Simulation summary

[r2SCAN+rVV10] orthorhombic K2PbBr4 (Cmmm): me* along c = 0.31 m₀, a-axis electron effective mass = 2.7 m₀, electron effective mass along [010] = 5.0 m₀
[r2SCAN+rVV10] monoclinic Tl3BiPu2S6 (C2/m): effective electron mass at 3° to the a direction = 4.1 m₀, me* (3° from c*) = 22 m₀, electron effective mass along [010] = 27 m₀